Simulation summary

* Zr₆₆Ni₃₄ metallic glass: r2SCAN (remark: a learned potential made the glass) vibrational entropy at 300 K 4.57 k_B per atom, zero-point energy per atom 25.9 meV atom⁻¹
* triclinic MgV₂O₂F₆ in P1, No. 1: r2SCAN+U vib. entropy (50 K) 16 J/(mol K), vib. entropy (100 K) 57 J/(mol K), vib. entropy (200 K) 148 J/(mol K), vib. entropy (298 K) 227 J/(mol K), vib. entropy (600 K) 393 J/(mol K), vib. entropy (1000 K) 527 J/(mol K)
* orthorhombic TaWNb₂P₄ in Fmm2, No. 42, in the unit cell of TaWMo₂P₄: PBEsol+DMFT electronic specific heat coefficient C_el/T 6.392 mJ/(mol K²)
* monoclinic Cs₂NaAsO₄ in P2₁/m, No. 11: r2SCAN vib. entropy (50 K) 40.8 J/(mol K), vib. entropy (100 K) 98.4 J/(mol K), vib. entropy (200 K) 184.8 J/(mol K), vib. entropy (298 K) 247.2 J/(mol K), vib. entropy (600 K) 371.2 J/(mol K), vib. entropy (1000 K) 468.8 J/(mol K)